crystal	symmetry	case	method	magnetic moment [μB/atom]
vanadium zirconium platinum sulfide (VZrPt₂S₈)	P3m1	at 1.5 GPa	rev-vdW-DF2	0.09
beryllium manganese oxide (BeMnO₂)	P3₁21	-	r²SCAN+U	0.00
scandium hafnium nitride (ScHf₃N₄)	Pm-3m	-	r2SCAN meta-GGA	0.00
RbKPaBr6	P-31c	-	r²SCAN+rVV10	0.11